Calculated properties

We ran HSE06 on Tl2LaRbI6 (R3, #146) and found that its unit cell volume (hexagonal axes) is 1562 Å³ and its number of formula units Z is 3. When Mn2Be3Si (P63/mmc) is calculated with PBE, the unit cell volume is 113.8 Å³, the number of atoms in the cell is 12 and the volume per atom is 9.480 Å³. When Pt3SnS8 (P-3m1, #164) is calculated with r²SCAN+D3(BJ), the cell volume is 235.6 Å³ and the number of atoms in the cell is 12. We ran SevenNet-l3i5 (machine-learned potential) on Fe3AuNi8 (Pmmm) and found that its conventional cell volume is 140.5 Å³, its number of atoms in the cell is 12 and its volume per atom is 11.71 Å³. When Ga3BP4 (P-4m2, #115) is calculated with MACE-MPA-0+D3(BJ) (machine-learned potential), the cell volume is 141.7 Å³ and the number of atoms in the cell is 8. When LiBaMn2F11 (I4/mcm) is calculated with PBE+U, the unit cell volume is 889.2 Å³ and the number of atoms in the cell is 60. We ran LDA on AuAgBa2Sb2 (P-6m2, #187) and found that its unit cell volume is 175.6 Å³ and its number of formula units Z is 1. When ScTlO2 (Ima2, #46) is calculated with r2SCAN, the unit cell volume is 288.8 Å³, the number of atoms in the cell is 16 and the volume per atom is 18.05 Å³. We ran HSE06 on MnK2I5Cl (I4mm, #107) and found that its unit cell volume (Z = 2) is 693.5 Å³. We ran r2SCAN on ScHg2RbF8 (P-1, #2) and found that its unit cell volume (Z = 1) is 201.8 Å³ and its volume per atom is 16.82 Å³. When cobalt metaborate (C2/c, #15) is calculated with PET-OMat-S (machine-learned potential) (remark: not the ground state), the cell volume V (28 atoms) is 226.1 Å³. We ran r²SCAN+rVV10 on CsTh2As2P (P63mc) and found that its cell volume is 383.6 Å³, its number of atoms in the cell is 12 and its volume per atom is 31.97 Å³. We ran MACE-MPA-0 (a learned potential that was trained on PBE), at its own relaxed structure and not DFT's on full-Heusler InHfPd2 and found that its volume of the conventional unit cell is 286.9 Å³ and its number of atoms in the cell is 16. When beta-tin nitride is calculated with r2SCAN, the cell volume (Z = 2) is 233.1 Å³. When PuPa2Rb3Te6 (C2/m, #12) is calculated with r²SCAN+rVV10, the unit cell volume (Z = 2) is 918.2 Å³ and the volume per atom is 38.26 Å³. We ran PET-OMAD-S (machine-learned potential) on Ru2N (I41/amd, #141) and found that its volume of the unit cell (12 atoms) is 132.4 Å³. We ran PBEsol on In2AlSbAs2 (P3m1) and found that its unit cell volume (Z = 1) is 170.0 Å³. When Cd4Ca7Sb4Te5 (R-3m, #166) is calculated with r²SCAN+rVV10, the unit cell volume (hexagonal axes, Z = 3) is 1820 Å³ and the volume per atom is 30.33 Å³. We ran r2SCAN on titanium pyrophosphate (P21, #4) and found that its cell volume V is 262.0 Å³, its number of atoms in the cell is 20 and its volume per atom is 13.10 Å³. We ran HSE06 on EuLaPt2Zn2 (P-3m1) and found that its unit cell volume (6 atoms) is 137.9 Å³. We ran SevenNet-0 (machine-learned potential) on TiHfSr2O6 (P4/m, #83) and found that its cell volume is 131.4 Å³ and its number of formula units Z is 1. When rock-salt InN (Fm-3m) is calculated with revPBE, the cell volume V is 105.9 Å³ and the number of formula units Z is 4. When PbSn2Ca3Te6 (C2/m, #12) is calculated with HSE06, the cell volume is 787.3 Å³ and the number of formula units Z is 2. We ran SevenNet-0 (machine-learned potential) on MoSi2-type AlAu2 (I4/mmm, #139) and found that its cell volume (Z = 2) is 101.5 Å³.